We ran r2SCAN+U on SrFe3(PO4)3 (Imma) and found that its energy above the convex hull is 0.0 meV/atom and its ρ is 3.88 g/cm³.
We ran DFT-r2SCAN on hexagonal K$_{3}$Nb$_{3}$O$_{12}$B$_{2}$ (P$\bar{6}$2m) and found that its energy above the convex hull is 0.0 meV/atom, its cohesive energy is 6.16 eV per atom and its ρ is 3.85 g/cm³.
We ran DFT-r2SCAN on monoclinic Ag$_{3}$RbSe$_{2}$ (C2/m) and found that its energy above the convex hull is 0.0 meV/atom, its cohesive energy is 2.92 eV per atom and its ρ is 6.24 g/cm³.
We ran r2SCAN+rVV10 on orthorhombic HgAg$_{2}$SCl$_{2}$ (Cmc2$_{1}$) and found that its energy above the convex hull is 31 meV/atom, its cohesive energy is 2.65 eV per atom, its ρ is 6.14 g/cm³ and its heat of formation with spin-orbit effects included is -0.517 eV per atom.
When hexagonal Bi$_{2}$O$_{3}$ (P6$_{3}$mc) is calculated with DFT-r2SCAN, the energy above the convex hull is 52 meV/atom, the cohesive energy is 3.85 eV per atom, the ρ is 10.15 g/cm³ and the heat of formation with spin-orbit effects included is -1.054 eV per atom. Experimentally, Bi2O3 (P21/c) has a formation enthalpy of -137.1 kcal/mol (291 K). Experimentally, Bi2O3 (monoclinic, P21/c) has a cohesive energy of 3.573 eV per atom (0 K). Experimentally, Bi2O3 (α, P21/c) has a density of 9.4 g/cm³ (X-ray density).
We ran r2SCAN+U on trigonal MoULaO$_{6}$ (P$\bar{3}$1c) and found that its energy above the convex hull is 116 meV/atom and its ρ is 6.89 g/cm³.
When monoclinic Pb$_{2}$GeS$_{4}$ (P2$_{1}$/c) is calculated with r2SCAN+rVV10, the energy above the convex hull is 0.0 meV/atom, the cohesive energy is 3.81 eV per atom, the ρ is 5.72 g/cm³ and the heat of formation with spin-orbit effects included is -0.516 eV per atom.
When trigonal GaMgIO$_{6}$ (P$\bar{3}$1c) is calculated with DFT-r2SCAN, the energy above the convex hull is 0.0 meV/atom, the cohesive energy is 3.97 eV per atom, the ρ is 5.35 g/cm³ and the heat of formation with spin-orbit effects included is -1.417 eV per atom.
We ran DFT-r2SCAN on rhombohedral RhLi$_{3}$O$_{3}$ (R$\bar{3}$) and found that its energy above the convex hull is 33 meV/atom, its cohesive energy is 4.30 eV per atom and its ρ is 4.56 g/cm³.
When monoclinic HfCu$_{2}$Tl$_{2}$S$_{4}$ (C2/m) is calculated with DFT-r2SCAN, the energy above the convex hull is 5 meV/atom, the cohesive energy is 4.24 eV per atom, the ρ is 7.37 g/cm³ and the heat of formation with spin-orbit effects included is -0.857 eV per atom.
We ran DFT-r2SCAN on monoclinic WO$_{5}$Te (Cc) and found that its energy above the convex hull is 47 meV/atom, its cohesive energy is 5.22 eV per atom, its ρ is 6.58 g/cm³ and its heat of formation with spin-orbit effects included is -1.710 eV per atom.
When trigonal C$_{12}$H$_{24}$Br$_{8}$Fe$_{3}$N$_{24}$ (P$\bar{3}$) is calculated with r2SCAN+rVV10, the energy above the convex hull is 274 meV/atom, the cohesive energy is 4.17 eV per atom and the ρ is 2.40 g/cm³.
We ran r2SCAN+rVV10 on rhombohedral CdTe (R$\bar{3}$m) and found that its energy above the convex hull is 118 meV/atom, its cohesive energy is 2.32 eV per atom, its ρ is 5.41 g/cm³ and its heat of formation with spin-orbit effects included is -0.391 eV per atom. When CdTe (F-43m) is measured, the cohesive energy is 94.6 kcal/mol. When CdTe (cubic, F-43m) is measured, the density is 5.86 g/cm³ and the formation enthalpy is -100.8 kJ/mol (298 K).
We ran DFT-r2SCAN on tetragonal HfZnN$_{2}$ (I4$_{1}$/amd) and found that its energy above the convex hull is 64 meV/atom, its cohesive energy is 5.46 eV per atom, its ρ is 9.95 g/cm³ and its heat of formation with spin-orbit effects included is -1.108 eV per atom.
We ran r2SCAN+rVV10 on monoclinic C$_{10}$H$_{16}$Cl$_{3}$N$_{5}$Os (C2/c) and found that its energy above the convex hull is 255 meV/atom, its cohesive energy is 4.48 eV per atom, its ρ is 2.27 g/cm³ and its heat of formation with spin-orbit effects included is -0.166 eV per atom.
When orthorhombic BaP$_{2}$O$_{6}$ (P2$_{1}$2$_{1}$2$_{1}$) is calculated with DFT-r2SCAN, the energy above the convex hull is 0.0 meV/atom, the cohesive energy is 5.61 eV per atom and the ρ is 3.88 g/cm³. When BaP2O6 (amorphous) is measured, the density is 3.66 g/cm³ (melt-quenched glass).
When monoclinic RhPoCl (C2/m) is calculated with r2SCAN+rVV10, the energy above the convex hull is 0.0 meV/atom, the cohesive energy is 3.78 eV per atom, the ρ is 7.95 g/cm³ and the heat of formation with spin-orbit effects included is -0.529 eV per atom.
We ran r2SCAN+rVV10 on tetragonal Hg$_{2}$Fr$_{3}$Cl$_{7}$ (I4/mmm) and found that its energy above the convex hull is 1 meV/atom, its ρ is 5.58 g/cm³ and its heat of formation with spin-orbit effects included is -1.608 eV per atom.
We ran DFT-r2SCAN on monoclinic LaCa$_{2}$SbO$_{6}$ (P2$_{1}$/c) and found that its energy above the convex hull is 64 meV/atom, its cohesive energy is 5.62 eV per atom, its ρ is 5.18 g/cm³ and its heat of formation with spin-orbit effects included is -2.851 eV per atom.
When orthorhombic Mg$_{3}$CaO$_{4}$ (Cmmm) is calculated with DFT-r2SCAN, the energy above the convex hull is 97 meV/atom, the cohesive energy is 5.26 eV per atom and the ρ is 3.51 g/cm³.
We ran DFT-r2SCAN on orthorhombic IrGeP (Pmn2$_{1}$) and found that its energy above the convex hull is 10 meV/atom, its cohesive energy is 5.33 eV per atom, its ρ is 10.29 g/cm³ and its heat of formation with spin-orbit effects included is -0.528 eV per atom.
When CsYGeBr6 (P312) is calculated with r2SCAN+rVV10, the energy above the convex hull is 44 meV/atom, the cohesive energy is 3.60 eV per atom and the ρ is 3.60 g/cm³.
When monoclinic USc$_{2}$Tl$_{2}$Te$_{6}$ (C2/m) is calculated with r2SCAN+rVV10, the energy above the convex hull is 36 meV/atom, the cohesive energy is 4.14 eV per atom, the ρ is 6.57 g/cm³ and the heat of formation with spin-orbit effects included is -1.005 eV per atom.
When monoclinic C$_{10}$H$_{11}$ClO$_{4}$S (P2$_{1}$) is calculated with r2SCAN+rVV10, the energy above the convex hull is 247 meV/atom, the cohesive energy is 4.71 eV per atom and the ρ is 1.63 g/cm³.
We ran DFT-r2SCAN on brannerite-type V$_{2}$CdO$_{6}$ and found that its energy above the convex hull is 0.0 meV/atom, its cohesive energy is 5.35 eV per atom and its ρ is 4.80 g/cm³. As measured, V2CdO6 (C2/m) has a density of 4280 kg/m³.
When monoclinic Cr$_{2}$CaK$_{3}$O$_{8}$H (C2/m) is calculated with r2SCAN+U, the energy above the convex hull is 67 meV/atom and the ρ is 2.84 g/cm³.
We ran r2SCAN+rVV10 on rhombohedral CdI$_{2}$ (R$\bar{3}$m) and found that its energy above the convex hull is 0.0 meV/atom, its cohesive energy is 2.12 eV per atom, its ρ is 5.65 g/cm³ and its heat of formation with spin-orbit effects included is -0.696 eV per atom. In the lab, CdI2 (phase not stated) shows a cohesive energy of 1.77 eV per atom, a density of 5.7 g/cm³ (298 K) and a formation enthalpy of -48 kcal/mol, or -0.694 eV/atom (298 K).
We ran r2SCAN+rVV10 on Ba6N3I2Cl (P-3m1) and found that its energy above the convex hull is 2 meV/atom, its cohesive energy is 4.09 eV per atom, its ρ is 5.34 g/cm³ and its heat of formation with spin-orbit effects included is -1.424 eV per atom.
We ran DFT-r2SCAN on La2Ti2SiO9 (C2/m) and found that its energy above the convex hull is 0.0 meV/atom, its cohesive energy is 6.91 eV per atom and its ρ is 5.18 g/cm³.
We ran DFT-r2SCAN on monoclinic Fe$_{2}$AgSr$_{2}$N$_{3}$ (C2/c) and found that its energy above the convex hull is 18 meV/atom, its cohesive energy is 4.32 eV per atom and its ρ is 5.64 g/cm³.
We ran r2SCAN+U on monoclinic PuCrCsCl$_{6}$ (C2) and found that its energy above the convex hull is 37 meV/atom and its ρ is 3.35 g/cm³.
When cubic PtK$_{2}$H$_{6}$ (Fm$\bar{3}$m) is calculated with DFT-r2SCAN, the energy above the convex hull is 0.0 meV/atom, the cohesive energy is 2.86 eV per atom, the ρ is 3.47 g/cm³ and the heat of formation with spin-orbit effects included is -0.486 eV per atom.